Simulation summary

NaTlZrCl6 (P-31c) | r²SCAN+SOC | energy separation of the spin-split valence bands 0.00 meV | valence-band spin-splitting coefficient α 0.00 eV Å | spin-orbit-induced spin splitting in the conduction band 0.00 meV | linear spin-splitting coefficient of the conduction band 0.00 eV Å